Computed values

crystal & functional & remark & calculated band gap Eg excluding band-tail states [eV] \\
\hline
melt-quenched amorphous Ge0.13Si0.16Se0.71 & HSE06 hybrid DFT & a learned potential made the glass & 2.481 \\
melt-quenched amorphous Ge0.12Si0.18Sb0.23Te0.263Se0.207 & r²SCAN+D3 & a learned potential made the glass & 1.183 \\